DFT results

| Crystal | Symmetry | Functional | Remark | Result |
|---|---|---|---|---|
| Cs2AlOHF5 | P2 | r2SCAN+rVV10 | - | conventional cell volume (20 atoms) 331.6 Å³; volume per atom 16.58 Å³ |
| BaGa2UI8 | P2/m | r2SCAN+U | - | unit cell volume 565.7 Å³; number of atoms in the cell 12 |
| Fr2CdSnPo4 | C2, #5 | r²SCAN | - | cell volume V 767.2 Å³; number of atoms in the cell 16 |
| Li8PbHg4Sn3Te16 | Pm, #6 | r2SCAN+rVV10 | - | unit-cell volume 1044 Å³; number of atoms in the cell 32 |
| Ti3InGa2 | P4/mmm | DFT-LDA | - | volume of the conventional unit cell (Z = 1) 94.17 Å³ |
| Ca2SeF2 | I4/mmm, #139 | r²SCAN | - | volume of the conventional unit cell (10 atoms) 174.8 Å³ |
| AgTl2GaF6 | P-3m1, #164 | r²SCAN | - | cell volume (Z = 1) 183.4 Å³; volume per atom 18.34 Å³ |
| Pt3Ni2Al3 | P4mm, #99 | EAM (force field) | doubtful: it relaxed to a cell whose proportions differ from the given one's by over 8% | cell volume V 114.0 Å³; number of atoms in the cell 8 |
| InNbF5 | Imma | PET-MAD-S 1.6 (machine-learned potential) | - | volume of the unit cell (28 atoms) 516.5 Å³ |
| BaSrTi2O6 | Amm2, #38 | RPBE | - | unit cell volume (20 atoms) 267.7 Å³; volume per atom 13.38 Å³ |
| Tl3AsS4 fangite | - | GGA-PBE | - | volume of the conventional unit cell (32 atoms) 969.9 Å³ |
| K2BeF4 | Fd-3m | r²SCAN | - | cell volume V 813.7 Å³; number of formula units Z 8 |
| CaLaNiCu | Amm2, #38 | SevenNet-0 (machine-learned potential) | - | unit cell volume 185.3 Å³; number of formula units Z 2; volume per atom 23.16 Å³ |
| ScRu2As2 | I4/mmm, #139 | GGA-PBEsol | - | unit cell volume 164.7 Å³; number of formula units Z 2 |
| NaYSe2 | R-3m, #166 | r2SCAN+rVV10 | - | unit cell volume (hexagonal axes, Z = 3) 301.9 Å³; volume per atom 25.16 Å³ |
| arsenopyrite-type RhP2 | - | GGA-PBEsol | - | volume of the conventional unit cell (12 atoms) 174.3 Å³ |